First-principles data

With r2SCAN+rVV10, we obtain for K2CdZnCl6 (R-3) an electron density of states mass of 0.38 m_e, an effective density of conduction states at 300 K of 6e+18 per cm³, a distance to the next conduction band of 3.37 eV, a hole mass of 1.2 m_e, a hole density of states mass of 5.3 m_e and an effective density of valence states at 300 K of 3.1e+20 per cm³.
With DFT-r2SCAN, we obtain for Na4Sn3F10 (C2/c, #15) an electron density of states mass of 3.7 m_e, an effective density of conduction states at 300 K of 1.8e+20 per cm³, a distance to the next conduction band of 0.00 eV, a hole mass of 3.5 m_e, a hole density of states mass of 5.5 m_e and an effective density of valence states at 300 K of 3.2e+20 per cm³.
Calculations on MgZn2(AsO4)2 (P2_1/c, #14) with DFT-r2SCAN yield an electron density of states mass of 0.39 m_e, an effective density of conduction states at 300 K of 6.1e+18 per cm³, a distance to the next conduction band of 2.11 eV, a hole mass of 4.7 m_e, a hole density of states mass of 8.4 m_e and an effective density of valence states at 300 K of 6.2e+20 per cm³.
Calculations on C7H15BF3N3O3S (P-1, #2) with r2SCAN+rVV10 yield an electron density of states mass of 8.2 m_e, an effective density of conduction states at 300 K of 5.8e+20 per cm³, a distance to the next conduction band of 0.06 eV, a hole mass of 17 m_e, a hole density of states mass of 14 m_e and an effective density of valence states at 300 K of 1.3e+21 per cm³.
Calculations on MgV2O4 (P1) with r2SCAN+U yield an electron density of states mass of 16 m_e, an effective density of conduction states at 300 K of 1.6e+21 per cm³, a distance to the next conduction band of its spin of 0.01 eV, a hole mass of 7.2 m_e, a hole density of states mass of 5.4 m_e and an effective density of valence states at 300 K of 3.1e+20 per cm³.
Calculations on C9H12BrNO3S (P-1, #2) with r2SCAN+rVV10 yield an electron density of states mass of 7.7 m_e, an effective density of conduction states at 300 K of 5.3e+20 per cm³, a distance to the next conduction band of 0.02 eV, a hole mass of 5.0 m_e, a hole density of states mass of 6.6 m_e and an effective density of valence states at 300 K of 4.3e+20 per cm³.
With r2SCAN+rVV10, we obtain for Ba2GeTe5 (Cm, #8) an electron density of states mass of 0.62 m_e, an effective density of conduction states at 300 K of 1.2e+19 per cm³, a distance to the next conduction band of 0.60 eV, a hole mass of 0.28 m_e, a hole density of states mass of 0.64 m_e and an effective density of valence states at 300 K of 1.3e+19 per cm³.
With r2SCAN+rVV10, we obtain for Cs2AgCaBr5 (Cmc2_1, #36) an electron density of states mass of 0.41 m_e, an effective density of conduction states at 300 K of 6.5e+18 per cm³, a distance to the next conduction band of 0.58 eV, a hole mass of 2.6 m_e, a hole density of states mass of 3.5 m_e and an effective density of valence states at 300 K of 1.7e+20 per cm³.